Computed values

Q: What does rVV10 give for C20H18 (C2, #5)?
A: The volume of the unit cell (76 atoms) is 661.0 Å³ and the volume per atom is 8.698 Å³.

Task: estimate the PBE result for ruthenium diselenide (Pnnm, #58).
Answer: volume of the unit cell (6 atoms) 113.6 Å³

Q: What does r²SCAN+rVV10 give for K4 Pu3 Te8 Ti1 (R-3m, #166)?
A: The volume of the unit cell (hexagonal axes, 48 atoms) is 1681 Å³.

Task: estimate the r²SCAN+rVV10 result for La2PbHfO6 (R-3).
Answer: volume of the unit cell (hexagonal axes, 30 atoms) 478.0 Å³

Q: What does HSE06 give for Al1 O6 Sb1 Th1 (P-31c, #163)?
A: The volume of the unit cell is 224.6 Å³ and the number of formula units Z is 2.

Task: estimate the HSE06 result for LaRhAu2 (I4/mmm).
Answer: volume of the unit cell (8 atoms) 157.6 Å³

Q: What does PBEsol give for Au5 La1 (F-43m, #216)?
A: The volume of the unit cell is 473.3 Å³ and the number of atoms in the cell is 24.

Task: estimate the SCAN result for Mo1 N3 Na3 (C2/m, #12).
Answer: volume of the unit cell (Z = 4) 422.8 Å³ and volume per atom 15.10 Å³

Task: estimate the LDA result for Ge5 Sn1 (P3m1, #156).
Answer: volume of the unit cell 142.0 Å³, number of formula units Z 1 and volume per atom 23.66 Å³

Q: What does r²SCAN+rVV10 give for C12H14Fe2N4O4S2 (P-1)?
A: The volume of the unit cell is 806.4 Å³ and the number of formula units Z is 2.

Task: estimate the r²SCAN+rVV10 result for Cd1 O4 Rb6 (P63mc, #186).
Answer: volume of the unit cell (Z = 2) 481.8 Å³

Task: estimate the r²SCAN result for lithium hafnate (C2/c, #15).
Answer: volume of the unit cell 238.6 Å³, number of atoms in the cell 24 and volume per atom 9.940 Å³

Task: estimate the r²SCAN-L result for PbTe (P63/mmc).
Answer: volume of the unit cell (Z = 2) 142.5 Å³

Task: estimate the r²SCAN+U result for Rb2UBr5 (Pnma).
Answer: volume of the unit cell (Z = 4) 1131 Å³ and volume per atom 35.34 Å³

Task: estimate the rVV10 result for gamma-Ge3N4 (Fd-3m).
Answer: volume of the unit cell (Z = 8) 589.7 Å³

Q: What does PBE give for WC-type molybdenum mononitride?
A: The volume of the unit cell is 20.39 Å³, the number of formula units Z is 1 and the volume per atom is 10.20 Å³.

Task: estimate the PBE result for As1 Ge1 Ni1 (F-43m, #216).
Answer: volume of the unit cell 198.1 Å³, number of atoms in the cell 12 and volume per atom 16.50 Å³

Q: What does r²SCAN give for Pb1 Pr2 S8 Si2 (Cc, #9)?
A: The volume of the unit cell (52 atoms) is 1275 Å³.

Q: What does rev-vdW-DF2 give for Al1 As1 P1 Tl1 (R3m, #160)?
A: The volume of the unit cell (hexagonal axes) is 623.1 Å³, the number of formula units Z is 6 and the volume per atom is 25.96 Å³.

Task: estimate the r²SCAN result for Ge4 Nb1 Ti2 Zr3 (Amm2, #38).
Answer: volume of the unit cell 358.0 Å³ and number of atoms in the cell 20

Q: What does HSE06 give for Hf1 Pt1 S8 V2 (C2/m, #12)?
A: The volume of the unit cell is 482.6 Å³ and the number of atoms in the cell is 24.

Q: What does HSEsol give for Zn4SnP2S3 (I-4m2)?
A: The volume of the unit cell (20 atoms) is 409.8 Å³ and the volume per atom is 20.49 Å³.

Q: What does r²SCAN give for C1 Co1 Nb1 (Pnma, #62)?
A: The volume of the unit cell (Z = 4) is 122.6 Å³.

Task: estimate the r²SCAN result for Cu2 Hg1 Sc3 (P4/mmm, #123).
Answer: volume of the unit cell 110.4 Å³ and number of formula units Z 1